1. Fe4Co3Ni [P4/mmm]: MACE-MPA-0 (machine-learned potential) volume of the unit cell 93.56 Å³, number of atoms in the cell 8
2. LaZrSi [P4/nmm]: r2SCAN meta-GGA volume of the unit cell 150.8 Å³, number of formula units Z 2, volume per atom 25.13 Å³
3. GaB2As3 [Imm2]: revPBE volume of the unit cell (Z = 2) 208.1 Å³
4. K2FeTcO6 [Fm-3m]: r2SCAN+U volume of the unit cell 478.4 Å³, number of formula units Z 4
5. Cd2SeTe [R3m]: PET-OMat-S (machine-learned potential) volume of the unit cell (hexagonal axes) 396.8 Å³, number of formula units Z 3
6. ZnInGe [P4/nmm]: PET-OMAD-S (machine-learned potential) volume of the unit cell (Z = 2) 118.9 Å³
7. Cu3NbTeSe3 [R3m]: r2SCAN meta-GGA volume of the unit cell (hexagonal axes) 567.4 Å³, number of atoms in the cell 24
8. CsK2Cl3 [P-3m1]: HSE06 hybrid DFT volume of the unit cell (6 atoms) 213.3 Å³
9. Ga2Al2SbPAs2 [Aem2]: WC volume of the unit cell 757.2 Å³, number of formula units Z 4, volume per atom 23.66 Å³
10. CaNiC2 [Cc]: GGA-PBE volume of the unit cell (16 atoms) 203.4 Å³
11. SiP2O7 [P21/c]: r2SCAN+rVV10 volume of the unit cell (20 atoms) 187.0 Å³
12. TaZn3 [P4/mmm]: vdW-DF3-opt2 volume of the unit cell (Z = 1) 58.75 Å³
13. Hf8C3N4 [C2/m]: r2SCAN meta-GGA volume of the unit cell 381.9 Å³, number of formula units Z 2, volume per atom 12.73 Å³
14. C10S4Cl4 [P-1]: r2SCAN+D4 volume of the unit cell (Z = 1) 313.7 Å³, volume per atom 17.43 Å³
15. Fe3Pd2 [I4/mmm]: PET-OMat-S (machine-learned potential) volume of the unit cell (Z = 2) 134.0 Å³
16. HfZrTi2Ta4Ge4 [Amm2]: r2SCAN meta-GGA volume of the unit cell 426.8 Å³, number of atoms in the cell 24
17. In4Se3S [P-6m2]: PBE+D3(BJ) volume of the unit cell 454.4 Å³, number of formula units Z 2
18. brookite TiO2: SevenNet-0 (machine-learned potential) volume of the unit cell (24 atoms) 265.4 Å³
19. W5Mo4 [C2/m]: r2SCAN meta-GGA volume of the unit cell 284.2 Å³, number of atoms in the cell 18
20. ZnSnN2 [P-6m2]: rev-vdW-DF2 volume of the unit cell (4 atoms) 53.92 Å³
21. Y4GeSe3 [I4/mmm]: r2SCAN meta-GGA volume of the unit cell (16 atoms) 389.8 Å³, volume per atom 24.36 Å³
22. Cd2STe [Pmn21]: DFT-LDA volume of the unit cell (8 atoms) 228.6 Å³
23. Cu2NiPt [P4/mmm]: DFT-LDA volume of the unit cell 47.17 Å³, number of formula units Z 1, volume per atom 11.79 Å³
24. eta-TiNi3 [P63/mmc]: MACE-MPA-0 (machine-learned potential) volume of the unit cell (Z = 4) 188.7 Å³, volume per atom 11.79 Å³